First-principles data

With r2SCAN+rVV10 with HSE06 band edges, we obtain for a SrCaSn(001)/CaNb2O6(110) junction a VBM of SrCaSn relative to CaNb2O6 of 4.39 eV and a CBM of SrCaSn relative to CaNb2O6 of -0.271 eV.

Calculations on a MgO(100)/Sr2ZnN2(001) junction with r2SCAN+rVV10 with HSE06 band edges yield a VBM of MgO relative to Sr2ZnN2 of -3.27 eV and a CBM of MgO relative to Sr2ZnN2 of 1.80 eV.

Calculations on a CuBS2(110)/PtS(101) junction with r2SCAN+rVV10 with HSE06 band edges yield a VBM of CuBS2 relative to PtS of -0.39 eV and a CBM of CuBS2 relative to PtS of 0.78 eV.

With r2SCAN+rVV10 with HSE06 band edges, we obtain for F-43m SiC(110) on Fm-3m GeTe(100) a VBM of SiC relative to GeTe of -1.43 eV and a CBM of SiC relative to GeTe of 0.51 eV.